- Na<sub>4</sub>Li<sub>3</sub>Ba<sub>8</sub>AgTe<sub>8</sub>F<sub>8</sub> (space group #111), (113) surface plane: r2SCAN+rVV10 surface energy σ 0.6 J/m2
- Ba4TeSeS2 (space group P2/m): r2SCAN+rVV10 energy above the convex hull 29 meV atom⁻¹, E<sub>coh</sub> per atom 4.86 eV per atom, D<sub>calc</sub> 4.73 g/cm³, DFT+SOC formation energy -2.322 eV per atom
- Ba<sub>2</sub>Ag<sub>4</sub>GeSb<sub>3</sub> (space group #115): r2SCAN+rVV10 bare intraband plasma frequency ħω_p 2.71 eV, minimum principal-axis bare plasma energy ħω_p,min 2.13 eV, energy of the lowest-lying plasmon 11.51 eV, absorptance averaged over the solar spectrum in the opaque limit 51 %, luminous transmittance of a 10 nm thick film 39 %, width of the hyperbolic region 0.00 eV
- RhRuF<sub>6</sub> (space group #148): r2SCAN shifted to the HSE06 gap ordinary index n<sub>o</sub> at 589 nm (E ⊥ c) 2.40, refractive index n in the crystallographic c direction at λ = 589 nm 2.54
- YHBr<sub>2</sub> (space group #194), biaxial ε<sub>∥</sub> = -1.2%, (0001) plane: PET-MAD-S 1.6+D3(BJ) (machine-learned potential) lowest optical phonon frequency at Γ (imaginary shown as negative) 19.45 cm-1
- CaPdO3 (space group Imma): r²SCAN energy above the convex hull 86 meV atom⁻¹, E<sub>coh</sub> per atom 4.55 eV per atom, D<sub>calc</sub> 5.58 g/cm³
- CaYPd<sub>5</sub>As<sub>2</sub> (space group #123): r²SCAN ε<sub>2</sub>^inter(3 eV) 10, ε<sub>2</sub>^inter(5 eV) 5.7
- Sc<sub>6</sub>SiBi<sub>2</sub> (space group #189): r²SCAN D<sub>calc</sub> 5.71 g/cm³
- CaNi5Sb3 (space group Cmcm): r²SCAN 3d-projected local density of states at the Fermi level per eV per calcium atom 0.31, 3d-projected local density of states at the Fermi level per eV per nickel atom 0.57, 5s-projected local density of states at the Fermi level per eV per antimony atom 0.032, 5p-projected local density of states at the Fermi level per eV per antimony atom 0.34
- SrCa<sub>8</sub>Ag<sub>6</sub> (space group #148): r²SCAN EFG tensor eigenvalue V<sub>zz</sub> for Sr 4.60 ×10²¹ V/m², EFG asymmetry parameter η at the Sr site 0.00, modulus of the strontium nuclear quadrupole coupling e²Qq/h 33.9 MHz, highest zero-field quadrupole resonance frequency of the Sr nuclei 5.65 MHz, EFG tensor eigenvalue V<sub>zz</sub> for Ag 2.89 ×10²¹ V/m², EFG asymmetry parameter η at the Ag site 0.38
- Ca<sub>2</sub>MnAl<sub>3</sub> (space group #194): PBEsol+DMFT at 600 K with a fixed double counting magnetic-ion contribution to the states at the poorer edge of the DMFT gap (0 if there is no gap or a wide band sets it) 0.00 %, average long-lived magnetic moment of the Mn atoms from DMFT 3.28 Bohr magnetons
- HfTiV4 (space group F-43m): r²SCAN average Bader volume of Hf 16.9 Å^3, average Bader volume of Ti 12.3 Å^3, average Bader volume of V 16.8 Å^3
- C<sub>5</sub>H<sub>8</sub>F<sub>4</sub>N<sub>2</sub>O (space group #15), at a pressure of 2 GPa: HSE06+BSE E<sub>B</sub> of the lowest-lying direct exciton 2.919 eV, excitation energy of the lowest-lying bright excitonic state 3.521 eV, index of refraction at 589 nm (excitons included) 1.661
- Zr<sub>3</sub>PS<sub>3</sub> (space group #214): r2SCAN shifted to the HSE06 gap coefficient of direct absorption for 589 nm light 55 per μm, theoretical maximum power conversion efficiency of a 0.5 μm thick solar cell from direct absorption 2.4 %
- BiSbO<sub>2</sub>S (space group #36), (130) surface plane: r²SCAN surface energy σ 0.3 J/m2
- Y<sub>2</sub>Pd<sub>2</sub>Pb (space group #127): r²SCAN EFG tensor eigenvalue V<sub>zz</sub> for Y 5.80 ×10²¹ V/m², EFG asymmetry parameter η at the Y site 0.53, EFG tensor eigenvalue V<sub>zz</sub> for Pd 11.5 ×10²¹ V/m², EFG asymmetry parameter η at the Pd site 0.25, modulus of the palladium nuclear quadrupole coupling e²Qq/h 183 MHz, highest zero-field quadrupole resonance frequency of the Pd nuclei 54.3 MHz
- FrMo<sub>2</sub>O<sub>6</sub> (space group #227): r²SCAN magnetic Curie temperature 207 K, magnetic ordering temperature in the mean-field approximation 306 K, Curie–Weiss temperature 306 K, magnon bandwidth W 449 meV
- ScVO2(SeO3)2 (space group P21/c): HSE06 computed band-gap energy 4.0 eV
- NpCu<sub>4</sub>Al<sub>8</sub> (space group #139), biaxial ε<sub>∥</sub> = +1.5%, (001) plane: PBEsol (remark: doubtful: the result may have an error that comes from the set-up or the analysis) largest single-site spin moment (m<sub>max</sub>) 3.661 Bohr magnetons
- YAgHgCd (space group #216): r²SCAN bare intraband plasma frequency ħω_p 5.12 eV, energy of the lowest-lying plasmon 9.85 eV, LSPR quality factor −ε′/ε″ (λ = 633 nm) 1.1, absorptance averaged over the solar spectrum in the opaque limit 38 %, luminous transmittance of a 10 nm thick film 33 %, absorptive part ε<sub>2</sub> of the interband dielectric function averaged from 800 to 2500 nm 30
- PbV<sub>2</sub>(P<sub>2</sub>O<sub>7</sub>)<sub>2</sub> (space group #2): r2SCAN+U density-of-states mass of conduction electrons 14 m₀, conduction band effective density of states N<sub>c</sub> at room temperature 1.3e+21 per cm³, energy separation to the next conduction band of the same spin 0.02 eV, E<sub>CBM</sub>(opposite spin) − E<sub>CBM</sub> 0.99 eV, m<sub>h</sub>* 7.0 m₀, hole density-of-states effective mass 4.3 m₀
- FePt3 (space group C2/m): r²SCAN worst-axis ρ<sub>0λ</sub> 16.6 ×10⁻¹⁶ Ω m²
- Cu<sub>3</sub>Au(111)/TaN-terminated Ta<sub>2</sub>N(11−21) interface: r2SCAN+rVV10 work of separation 3.15 J/m2, interfacial work of adhesion (bounded above by 2γ of the metal) 3.15 J/m2, θ<sub>c</sub> 21 degrees, interfacial separation 2.13 Å
- Th<sub>3</sub>SnC (space group #63): r²SCAN density of states at the Fermi energy including spin-orbit interaction 0.74 per eV per atom